DFT results

r2SCAN predicts that SrFe4Sb12 (Im-3) has a heat capacity per unit mass at 300 K of 0.235 J g⁻¹ K⁻¹ and an electronic contribution to the heat capacity of 3 J/(mol K).
PBEsol+DMFT gives CoNiW2P4 (P-3m1) a γ of 7.488 mJ/(mol K²).
r2SCAN+rVV10 gives ordered ZnTe0.25Se0.75 (P-43m) a V(300 K) of 24.01 Å³ per atom, a density at 300 K of 5.41 g/cc, a bulk modulus without zero-point or thermal effects of 63 GPa, a bulk modulus B at 0 K of 62 GPa, a bulk modulus B at 300 K of 61 GPa and a C_p(300 K) of 47.8 J/(mol K).
r2SCAN predicts that Hf3NbO (Pm-3m) has an E above hull of 87 meV per atom, a cohesive energy of 6.76 eV per atom, a density of states at the Fermi level of 0.48 per eV per atom, a bare electronic specific heat coefficient γ of 5.70 mJ/(mol K²), a crystallographic density D_x of 12.21 g/cc and a formation energy per atom including spin-orbit coupling of -1.085 eV per atom.
r2SCAN+rVV10 gives CuNiTe (C2/m) an E above hull of 76 meV per atom, a cohesive energy of 3.91 eV per atom, a density of states at the Fermi level of 0.59 per eV per atom, a bare electronic specific heat coefficient γ of 4.17 mJ/(mol K²), a crystallographic density D_x of 7.90 g/cc and a formation energy per atom including spin-orbit coupling of -0.057 eV per atom.
r2SCAN gives Ag4Bi2O5 (Pnna) a vibrational entropy at 50 K of 67 J/(mol K), a vibrational entropy at 100 K of 153 J/(mol K), a vibrational entropy at 200 K of 279 J/(mol K), a vibrational entropy at 298 K of 370 J/(mol K), a vibrational entropy at 600 K of 548 J/(mol K) and a vibrational entropy at 1000 K of 684 J/(mol K).
PBEsol gives pyrite-type SnN2 a lowest optical-branch frequency at the BZ center (negative for an imaginary mode) of 144.9 1/cm, an average linear thermal expansion coefficient at 300 K of 5.663 ×10⁻⁶ K⁻¹, a thermodynamic Grüneisen parameter γ_th at 300 K of 1.283, a molar heat capacity at constant pressure and 300 K of 51.90 J/(mol K) and an entropy at 298.15 K of 45.93 J/(mol K).
PBEsol+DMFT predicts that ScZrRuIn (110) (P4mm) (4.5 Å film) has a γ of 6.600 mJ/(mol K²).
r2SCAN gives NiCu2Al (P4/mmm) a lowest optical-branch frequency at the BZ center (negative for an imaginary mode) of 186.8 1/cm, an average linear thermal expansion coefficient at 300 K of 12.64 ×10⁻⁶ K⁻¹, a thermodynamic Grüneisen parameter γ_th at 300 K of 1.917, a molar heat capacity at constant pressure and 300 K of 94.76 J/(mol K) and an entropy at 298.15 K of 113.84 J/(mol K).
PBEsol+DMFT predicts that SrPdP (I41md) (-0.5% uniaxial strain along [100]) has a γ of 2.910 mJ/(mol K²).
r2SCAN+rVV10 gives BiSc4Te3 (I4/mmm) an E above hull of 56 meV per atom, a cohesive energy of 4.55 eV per atom, a density of states at the Fermi level of 0.62 per eV per atom, a bare electronic specific heat coefficient γ of 11.68 mJ/(mol K²), a crystallographic density D_x of 6.27 g/cc and a formation energy per atom including spin-orbit coupling of -1.176 eV per atom.
PBEsol+DMFT gives Ru4FeAl3 (P4/mmm) a γ of 24.424 mJ/(mol K²).